Task: estimate the DFT-r2SCAN result for Dy₃CuSnS₇ in P6₃, No. 173.
Answer: electron Fröhlich coupling constant 1.38, polaron binding energy E_pol (electron) 45 meV, electron polaron effective mass 0.91 m_0, Frohlich coupling strength for holes 1.57, binding energy E_pol of a hole polaron 51 meV and polaron-renormalized hole effective mass 1.3 m_0

Q: What does r2SCAN+rVV10 give for C10H6CaN4O4 in I41/amd?
A: The C 2p orbital occupancy per atom is 2.5, the normalized first moment of the occupied C 2p projected density of states about the VBM is -5.22 eV, the O 2p orbital occupancy per atom is 4.8, the normalized first moment of the occupied O 2p projected density of states about the VBM is -2.43 eV, the N 2p orbital occupancy per atom is 3.7 and the normalized first moment of the occupied N 2p projected density of states about the VBM is -3.76 eV.

Q: What does DFT-PBEsol give for HfO₂ in Pmn2₁, No. 31?
A: The min. optical phonon freq. at Γ (imag. as negative) is 116.2 cm^-1, the one-third of the trace of the high-frequency dielectric tensor is 5.112 and the zero-frequency electronic refractive index (directional average) is 2.261.
In experiments on HfO2 (phase not stated), the electronic permittivity is 4 (refractive index squared) and the refractive index is 1.95 (infrared).

Task: estimate the vdW-DF3-opt1 result for Sn₂GeSe₆ in P3̄m1, No. 164.
Answer: volume 24.4 Å3/atom

Q: What does DFT-r2SCAN give for K3In3RhO8 in R-3m?
A: The asymptotic Curie temperature is 2.4 K.

Q: What does HSE06 with spin–orbit coupling give for hole-type charge carriers in Sr₃Be₂O₅ in P2₁/c, No. 14?
A: The peak τ-scaled power factor σS²/τ at 300 K is 8.7 ×10¹⁰ W/(m K² s) and the peak τ-scaled power factor σS²/τ at 600 K is 13 ×10¹⁰ W/(m K² s).

Q: What does the study of a defect (r2SCAN, against HSE06's band edges, with one trapped carrier's self-interaction removed) give for Hf on Pa's site in Li3PaS4 in P2/c?
A: The E_form (mid-gap Fermi level, growth conditions favoring the defect) is 0.19 eV.

Q: What does r2SCAN+SOC give for Sc₆C in P3̄1m, No. 162?
A: The ΔEf is -0.20 eV atom⁻¹.

Task: estimate the r2SCAN+U result for Zn₂MnF₆ in R3, No. 146.
Answer: Js 0.50 T

Q: What does MACE-MPA-0 (machine-learned potential) give for LiHg₂GaTe₄ in I4̄, No. 82 (remark: without LO-TO splitting)?
A: The highest phonon wavenumber at q = 0 (without LO–TO splitting) is 291 cm^-1.

Q: What does DFT-r2SCAN give for Sc5Rh4Si6 in Immm?
A: The stiffness matrix element C11 is 216 GPa, the stiffness matrix element C12 is 116 GPa, the stiffness matrix element C13 is 88.5 GPa, the stiffness matrix element C22 is 257 GPa, the stiffness matrix element C23 is 86.7 GPa and the stiffness matrix element C33 is 210 GPa.

Task: estimate the r2SCANh result for Ca₃ZrSi₂O₉ in P2₁/c, No. 14.
Answer: calculated E_gap 6.14 eV

Q: What does DFT-r2SCAN give for CaSnGeO₅ in C2/c, No. 15?
A: The me* (4° from [001]) is 0.35 m_0, the electron effective mass me* along the b direction is 0.37 m_0 and the me* at 4° from the (100) plane normal is 0.38 m_0.

Task: estimate the DFT-r2SCAN result for GaF₃ in Pnma, No. 62.
Answer: electron effective mass along the a axis 0.50 m_0, electron effective mass me* along the b direction 0.51 m_0 and me*[001] 0.53 m_0

Q: What does r2SCAN+D4 give for LaOs4Sb12 in Im-3?
A: The net magnetization is 0.00 μB per atom.

Q: What does DFT-r2SCAN give for K₃P₆N₁₁ in P4₁32, No. 213?
A: The P–N nearest-neighbor distance is 1.59 Å and the K–N nearest-neighbor distance is 2.75 Å.